Computed values

With r2SCAN+rVV10 shifted to the HSE06 gap, we obtain for C23H14O3 in P-1 a photon energy at which the direct absorption coefficient reaches 1 μm⁻¹ of 3.26 eV, a computed absorption onset relative to the band gap of 0.04 eV, a photon energy at which the direct absorption coefficient reaches 10 μm⁻¹ of 3.32 eV, a linear absorption coefficient (direct transitions, 589 nm) of 0.00 per μm and a photovoltaic efficiency limit of a 0.5 μm film from direct optical transitions of 2.1 %.
With r2SCAN shifted to the HSE06 gap, we obtain for LaAu3F12 in R-3c a photon energy at which the direct absorption coefficient reaches 1 μm⁻¹ of 4.64 eV, a computed absorption onset relative to the band gap of 0.12 eV, a photon energy at which the direct absorption coefficient reaches 10 μm⁻¹ of 6.17 eV, a linear absorption coefficient (direct transitions, 589 nm) of 0.00 per μm and a photovoltaic efficiency limit of a 0.5 μm film from direct optical transitions of 0.0 %.
Calculations on BeSrRbCl₅ in C2/c with r2SCAN+rVV10 shifted to the HSE06 gap yield a photon energy at which the direct absorption coefficient reaches 1 μm⁻¹ of 6.97 eV, a computed absorption onset relative to the band gap of 0.19 eV, a photon energy at which the direct absorption coefficient reaches 10 μm⁻¹ of 7.59 eV, a linear absorption coefficient (direct transitions, 589 nm) of 0.00 per μm and a photovoltaic efficiency limit of a 0.5 μm film from direct optical transitions of 0.0 %.
With r2SCAN+U shifted to the HSE06 gap, we obtain for CrCoLa₂O₆ in P2₁/c a photon energy at which the direct absorption coefficient reaches 1 μm⁻¹ of 3.17 eV, a computed absorption onset relative to the band gap of 0.20 eV, a photon energy at which the direct absorption coefficient reaches 10 μm⁻¹ of 3.56 eV, a linear absorption coefficient (direct transitions, 589 nm) of 0.00 per μm and a photovoltaic efficiency limit of a 0.5 μm film from direct optical transitions of 3.0 %.
Calculations on PbLi₂P₂O₇ in R32 with r2SCAN shifted to the HSE06 gap + spin-orbit coupling yield a photon energy at which the direct absorption coefficient reaches 1 μm⁻¹ of 5.38 eV, a computed absorption onset relative to the band gap of 0.10 eV, a photon energy at which the direct absorption coefficient reaches 10 μm⁻¹ of 5.45 eV, a linear absorption coefficient (direct transitions, 589 nm) of 0.00 per μm and a photovoltaic efficiency limit of a 0.5 μm film from direct optical transitions of 0.0 %.
Calculations on Rb2NaFeO3 in Cmme with r2SCAN+U shifted to the HSE06 gap yield a photon energy at which the direct absorption coefficient reaches 1 μm⁻¹ of 4.26 eV, a computed absorption onset relative to the band gap of 0.16 eV, a photon energy at which the direct absorption coefficient reaches 10 μm⁻¹ of 4.40 eV, a linear absorption coefficient (direct transitions, 589 nm) of 0.00 per μm and a photovoltaic efficiency limit of a 0.5 μm film from direct optical transitions of 0.0 %.
Calculations on VMg₄O₅ in I4/m with r2SCAN+U shifted to the HSE06 gap yield a photon energy at which the direct absorption coefficient reaches 1 μm⁻¹ of 4.80 eV, a computed absorption onset relative to the band gap of 1.55 eV, a photon energy at which the direct absorption coefficient reaches 10 μm⁻¹ of 5.09 eV, a linear absorption coefficient (direct transitions, 589 nm) of 0.00 per μm and a photovoltaic efficiency limit of a 0.5 μm film from direct optical transitions of 0.1 %.
Calculations on SrCaMo2O8 in I-4m2 with r2SCAN shifted to the HSE06 gap yield a photon energy at which the direct absorption coefficient reaches 1 μm⁻¹ of 5.48 eV, a computed absorption onset relative to the band gap of 0.13 eV, a photon energy at which the direct absorption coefficient reaches 10 μm⁻¹ of 5.87 eV, a linear absorption coefficient (direct transitions, 589 nm) of 0.00 per μm and a photovoltaic efficiency limit of a 0.5 μm film from direct optical transitions of 0.0 %.